First-principles data

C₂H₆Cl₂SO (P2₁, #4) (at 4 GPa) was studied in r2SCAN+D3(BJ), where its lowest zone-center optical phonon frequency (negative if imaginary) equals 56.83 1/cm. AgBiPdSe₃ (silver bismuth palladium selenide) (P2₁2₁2₁, #19) was studied in r2SCAN+rVV10, where its calculated smallest direct gap including spin–orbit coupling (SOC) equals 0.60 eV. Holes in Sr₄(CN₂)N₂ (Pnma, #62) was studied in r2SCAN+SOC (remark: The undoped crystal's own electrons and holes change the coefficient by 10 μV/K or more up to 10¹⁸ per cm³ at 900 K, and the second set's often at heavier doping and lower temperature too. Those values hang on the gap, and on giving electrons and holes the same relaxation time. r2SCAN usually makes a gap too narrow; The holes are so heavy that they may hop rather than move in bands, which the calculation assumes), where its Seebeck coefficient at 600 K and a carrier concentration of 1e+18 cm⁻³ equals 764 uV/K, its Seebeck coefficient at 600 K and a carrier concentration of 1e+19 cm⁻³ equals 566 uV/K, its Seebeck coefficient at 600 K and a carrier concentration of 1e+20 cm⁻³ equals 368 uV/K and its Seebeck coefficient at 600 K and a carrier concentration of 1e+21 cm⁻³ equals 171 uV/K. AgSnTe2 (R-3m) was studied in r2SCAN+rVV10, where its density of states at the Fermi level equals 0.22 per eV per atom. potassium trivanadate (P2₁/m, #11) (T/K = 300) was studied in r²SCAN, where its frequency at 50% cumulative lattice thermal conductivity for 100 nm grains equals 53 1/cm and its frequency at 90% cumulative lattice thermal conductivity for 100 nm grains equals 408 1/cm. Within HSE06+SOC, the Ga₀.₃₁₂₅Al₀.₆₈₇₅N–Al₀.₈₇₅In₀.₁₂₅N heterointerface, coherently strained to (0001)-oriented AlN is found to have a conduction band lineup (Al0.875In0.125N measured from Ga0.3125Al0.6875N) of -0.290 eV, a calculated energy gap of Ga0.3125Al0.6875N of 4.80 eV and a calculated energy gap of Al0.875In0.125N of 4.46 eV. MgSnTeO₆ (P3̄1c, #163) was studied in r²SCAN, where its first-neighbor distance r(Te–O) equals 1.93 Å, its first-neighbor distance r(Mg–O) equals 2.04 Å and its first-neighbor distance r(Sn–O) equals 2.09 Å. NaGaTe2 (I-42d) was studied in r²SCAN, where its Γ-point frequency of the computational cell's topmost phonon branch equals 211.8 1/cm.